Simulation summary

CsAu3 (I4122) / r2SCAN / magnetic moment: 0.00 μB/atom
Mo2Al3 intermetallic (I4/mmm) / PBEsol / volume: 15.1 Å³/atom
ScHfN2 (scandium hafnium nitride) (R-3m) / r2SCAN / width of the clear window above the lowest plasmon: 0.48 eV / width of the hyperbolic range of photon energy: 0.00 eV / chroma C*: 99 / lightness L*: 89 / redness a*: -8 / yellowness b*: 99
Co3Al4 intermetallic (C2/m), (001) slab, 13.5 Å thick / PBEsol / surface energy: 1.86 J/m2